Cu2MgSnS4 (Pmn21), temperature: 300, bands: hse06, carriers: holes, doping: 19 | strained cells' levels (r2SCAN, without spin-orbit coupling) | hole deformation potential Ξh: 1.0 eV
ZnIn2Se4 (I-4), temperature: 300, bands: hse06, carriers: holes, doping: 19 | strained cells' levels (r2SCAN, without spin-orbit coupling) | hole deformation potential Ξh: 1.7 eV